r2SCAN+rVV10 gives the (001) surface of Cs6Pb5InBr18 (space group P21) (remark: perhaps lowered by a distortion) a surface energy per unit area of 0.20 J m⁻². PBEsol predicts that intermetallic MgHfPtZn (space group #216) has a volume of 16.6 A^3/atom. r²SCAN gives Y2O2Se (yttrium oxyselenide) (space group #139) a 4d orbital population per Y atom (occupied states) of 1.3, a DOS-weighted average of E − E_VBM over occupied Y 4d states of -3.40 eV, a 2p orbital population per O atom (occupied states) of 4.9, a DOS-weighted average of E − E_VBM over occupied O 2p states of -3.24 eV, a 4p orbital population per Se atom (occupied states) of 4.9 and a DOS-weighted average of E − E_VBM over occupied Se 4p states of -1.50 eV. r2SCAN+rVV10 gives Rb2Li2ThTe4 (rubidium lithium thorium telluride) (space group #12) a 4p orbital population per Rb atom (occupied states) of 6.0, a DOS-weighted average of E − E_VBM over occupied Rb 4p states of -10.83 eV, a 6d orbital population per Th atom (occupied states) of 2.4, a 5f orbital population per Th atom (occupied states) of 0.6, a DOS-weighted average of E − E_VBM over occupied Th 5f states of -0.72 eV and a 5s orbital population per Te atom (occupied states) of 1.7. HSE06 predicts that an Al self-interstitial (Al_i) in monoclinic aluminum niobate (space group #12) has a (3+/1+) CTL above the VBM of 3.50 eV, a (3+/1+) CTL below the CBM of 1.17 eV, a (1+/0) CTL above the VBM of 3.80 eV and a (1+/0) CTL below the CBM of 0.87 eV. r²SCAN predicts that intermetallic Ir5Ga6 (space group #71) has an imaginary part of the interband dielectric function at 3 eV of 13 and an imaginary part of the interband dielectric function at 5 eV of 7.3. r²SCAN gives intermetallic NbCo2Pd (space group #123) a Nb-4d N(E_F) per eV per Nb atom of 0.19, a Co-3d N(E_F) per eV per Co atom of 0.39 and a Pd-4d N(E_F) per eV per Pd atom of 0.10. r²SCAN gives CsC8 (cesium graphite) (space group #191) an imaginary part of the interband dielectric function at 0.5 eV of 23, an imaginary part of the interband dielectric function at 0.75 eV of 5.0, an imaginary part of the interband dielectric function at 1 eV of 2.4, an imaginary part of the interband dielectric function at 1.25 eV of 1.1, an imaginary part of the interband dielectric function at 1.5 eV of 0.68 and an imaginary part of the interband dielectric function at 2 eV of 0.35. r2SCAN+rVV10 predicts that CrSiSe3 (space group #148) has a volume of 22.0 A^3/atom. r2SCAN with HSE06 band edges predicts that the CoSi/InP(110) interface (remark: this method failed a lab check: a barrier's change between two contacts on one III–V crystal; this method failed a lab check: a barrier's change between two nitrides or other such compounds on Si or Ge) has a φ_Bn of 0.277 eV and a φ_Bp of 1.06 eV. HSE06@PBE gives Mg4SSe2Te (space group Pmm2) (at 2 GPa) a calculated minimum direct energy gap of 2.847 eV. r2SCAN+rVV10 gives In2VTe4 (indium vanadium telluride) (space group #164) an energy separation to the next valence band of the same spin of 0.00 eV. HSE06 gives TiPo3O8 (space group #206) a calculated VBM–CBM gap of 4.29 eV. r²SCAN gives a (010)-oriented surface of Sr2Ca3Si5 (strontium calcium silicide) (space group #63) an E_vac − E_F of 1.76 eV. HSE06+D3 gives C2HCl5 (space group Pnma) (at 2 GPa) a maximum distance from C to its first-shell neighbors of 1.539 Å and a relative volume variation of -16.44 %. r²SCAN predicts that Cd2HgSe3 (space group Cc) (-0.75% biaxial strain in the (001) plane) has a maximum distance from Hg to its first-shell neighbors of 2.673 Å and a lattice strain Δd/d_0 of the (001) planes of 0.678 %.